When rhombohedral Ba2Sr2Zn3 [No. 166] is calculated with r²SCAN, the N_5d(EF) of Ba in states/(eV·Ba atom) is 1.22, the N_4d(EF) of Sr in states/(eV·Sr atom) is 0.86 and the N_3d(EF) of Zn in states/(eV·Zn atom) is 0.006.

We ran r²SCAN on monoclinic Eu(OH)F [No. 12] and found that its electron band mass is 1.00 mₑ.

When F on Te's site in BaYCuTe3 [Cmcm] (site 8f at 0 0.36 0.56, in the growth that favours it most) is calculated with r2SCAN+rVV10 with HSE06 band edges, the formation energy (charge +1, Fermi level at VBM) is 1.25 eV, the formation energy (charge 0, Fermi level at VBM) is 2.38 eV and the formation energy (charge -1, Fermi level at VBM) is 4.26 eV.

We ran r²SCAN on trigonal YSc3C2Se2 [No. 156] and found that its Vzz at the Y nucleus is 0.02 ×10²¹ V/m².

We ran r²SCAN on Mg4Ir2In5 [P2/m] and found that its imaginary part of the interband dielectric function at 0.5 eV is 140, its imaginary part of the interband dielectric function at 0.75 eV is 77, its imaginary part of the interband dielectric function at 1 eV is 60, its imaginary part of the interband dielectric function at 1.25 eV is 39, its imaginary part of the interband dielectric function at 1.5 eV is 30 and its imaginary part of the interband dielectric function at 2 eV is 22.

We ran HSE06 on orthorhombic Ga3SbN2 [No. 36] (remark: without LO-TO splitting) and found that its highest optical phonon frequency at Γ is 594 cm⁻¹.

We ran r²SCAN on hexagonal BaPt3AuGa [No. 187] and found that its imaginary part of the interband dielectric function at 0.5 eV is 46, its imaginary part of the interband dielectric function at 0.75 eV is 40, its imaginary part of the interband dielectric function at 1 eV is 24, its imaginary part of the interband dielectric function at 1.25 eV is 21, its imaginary part of the interband dielectric function at 1.5 eV is 27 and its imaginary part of the interband dielectric function at 2 eV is 19.

We ran r²SCAN on CrRhIr [I4mm] and found that its imaginary part of the interband dielectric function at 0.5 eV is 125, its imaginary part of the interband dielectric function at 0.75 eV is 86, its imaginary part of the interband dielectric function at 1 eV is 70, its imaginary part of the interband dielectric function at 1.25 eV is 61, its imaginary part of the interband dielectric function at 1.5 eV is 50 and its imaginary part of the interband dielectric function at 2 eV is 37.